crystal & space group & system & method & remark & result \\
\hline
NaCl-type SrTe & - & T/K = 300 & r²SCAN+rVV10 & - & lattice thermal conductivity κ_L 11 W/m-K; lattice contribution to thermal conductivity in the isotopically pure limit 12 W/m-K; phonon thermal conductivity κ_ph in grains of size 100 nm 7.5 W/m-K; lattice thermal diffusivity 10 mm²/s; C_V 1.10 MJ/(m³ K); heat-capacity-weighted anharmonic linewidth-to-frequency ratio in percent 0.83 \\
Cu₂ZrTe₂S & C2/m & T/K = 300 & r²SCAN & - & lattice thermal conductivity κ_L 2.9 W/m-K; lattice contribution to thermal conductivity in the isotopically pure limit 2.9 W/m-K; phonon thermal conductivity κ_ph in grains of size 100 nm 1.7 W/m-K; lattice thermal diffusivity 1.7 mm²/s; C_V 1.67 MJ/(m³ K); heat-capacity-weighted anharmonic linewidth-to-frequency ratio in percent 2.8 \\
kilchoanite (Ca₃Si₂O₇) & - & T/K = 600 & r²SCAN & - & lattice thermal conductivity κ_L 1.6 W/m-K; lattice contribution to thermal conductivity in the isotopically pure limit 1.6 W/m-K; phonon thermal conductivity κ_ph in grains of size 100 nm 1.5 W/m-K; lattice thermal diffusivity 0.57 mm²/s; C_V 2.78 MJ/(m³ K); heat-capacity-weighted anharmonic linewidth-to-frequency ratio in percent 4.4 \\
NaHSeO₄ & P2₁/c & T/K = 300 & r²SCAN & - & lattice thermal conductivity κ_L 1.2 W/m-K; lattice contribution to thermal conductivity in the isotopically pure limit 1.2 W/m-K; phonon thermal conductivity κ_ph in grains of size 100 nm 1.1 W/m-K; lattice thermal diffusivity 0.56 mm²/s; C_V 2.15 MJ/(m³ K) \\
MnAl₂O₄ & Imma & T/K = 600 & r²SCAN+U & - & lattice thermal conductivity κ_L 7.1 W/m-K; lattice contribution to thermal conductivity in the isotopically pure limit 7.1 W/m-K; phonon thermal conductivity κ_ph in grains of size 100 nm 5.3 W/m-K; lattice thermal diffusivity 1.9 mm²/s; C_V 3.81 MJ/(m³ K); heat-capacity-weighted anharmonic linewidth-to-frequency ratio in percent 3.3 \\
Li4Al3Si3O12Cl & P-43n & at 600 K & r²SCAN & - & lattice thermal conductivity κ_L 4.0 W/m-K; lattice contribution to thermal conductivity in the isotopically pure limit 4.0 W/m-K; phonon thermal conductivity κ_ph in grains of size 100 nm 3.0 W/m-K; lattice thermal diffusivity 1.4 mm²/s; C_V 2.78 MJ/(m³ K); heat-capacity-weighted anharmonic linewidth-to-frequency ratio in percent 4.2 \\
LaInTe₂ & Amm2 & T/K = 300 & r²SCAN+rVV10 & - & lattice thermal conductivity κ_L 1.4 W/m-K; lattice contribution to thermal conductivity in the isotopically pure limit 1.4 W/m-K; phonon thermal conductivity κ_ph in grains of size 100 nm 1.2 W/m-K; lattice thermal diffusivity 1.0 mm²/s; C_V 1.31 MJ/(m³ K); heat-capacity-weighted anharmonic linewidth-to-frequency ratio in percent 3.4 \\
Li4Ga3Si3O12Cl & P-43n & at 300 K & r²SCAN & - & lattice thermal conductivity κ_L 7.8 W/m-K; lattice contribution to thermal conductivity in the isotopically pure limit 7.9 W/m-K; phonon thermal conductivity κ_ph in grains of size 100 nm 4.0 W/m-K; lattice thermal diffusivity 3.7 mm²/s; C_V 2.13 MJ/(m³ K); heat-capacity-weighted anharmonic linewidth-to-frequency ratio in percent 1.8 \\
MoTe₂ & P6̄m2 & T/K = 600 & r²SCAN+rVV10 & - & lattice thermal conductivity κ_L 8.7 W/m-K; lattice contribution to thermal conductivity in the isotopically pure limit 9.0 W/m-K; phonon thermal conductivity κ_ph in grains of size 100 nm 5.5 W/m-K; lattice thermal diffusivity 5.6 mm²/s; C_V 1.57 MJ/(m³ K); heat-capacity-weighted anharmonic linewidth-to-frequency ratio in percent 0.90 \\
LiFeGe₂O₆ & C2/c & T/K = 300 & r²SCAN+U & - & lattice thermal conductivity κ_L 6.0 W/m-K; lattice contribution to thermal conductivity in the isotopically pure limit 6.0 W/m-K; phonon thermal conductivity κ_ph in grains of size 100 nm 4.2 W/m-K; lattice thermal diffusivity 2.2 mm²/s; C_V 2.77 MJ/(m³ K); heat-capacity-weighted anharmonic linewidth-to-frequency ratio in percent 2.5 \\
hollandite-type MnO₂ & - & T/K = 600 & r²SCAN+U & - & phononic part of the thermal conductivity for heat flow along the crystallographic a axis 14 W/m-K; lattice contribution to the b-axis thermal conductivity 14 W/m-K; lattice part of the thermal conductivity along c 44 W/m-K \\
Sr₃AcMn₂O₈ & Amm2 & T/K = 600 & r²SCAN+U & metallic, and in good metals electrons carry most of the heat; the lattice part leaves out scattering by electrons, so may be too high & lattice thermal conductivity κ_L 2.5 W/m-K; lattice contribution to thermal conductivity in the isotopically pure limit 2.5 W/m-K; phonon thermal conductivity κ_ph in grains of size 100 nm 2.1 W/m-K; lattice thermal diffusivity 0.84 mm²/s; C_V 2.92 MJ/(m³ K); heat-capacity-weighted anharmonic linewidth-to-frequency ratio in percent 5.8 \\